crystal	symmetry	system	experimental value	functional	result
CmHPo	#187	-	-	r2SCAN meta-GGA	average electron effective mass 0.56 m₀
moganite (SiO2)	C2/c	+1.6% biaxial strain in the (010) plane, other dimensions held	-	GGA-PBEsol	E(ε) − E(0) 0.872 meV/atom; average of the two in-plane principal stresses (tension taken as positive) 1.108 GPa
SnS2	R-3m	-	SnS2 (P-3m1): formation enthalpy = -167 kJ/mol (298 K)	r2SCAN+rVV10	E_f -0.52 eV/atom
Y2Ni4ZnAs3	#21	Au-on-Ni substitution (site 2 of 3), substitution level 1/12	-	r2SCAN meta-GGA	density of states N(E) averaged over approximately E_F ± 0.4 eV 0.491 states/eV per atom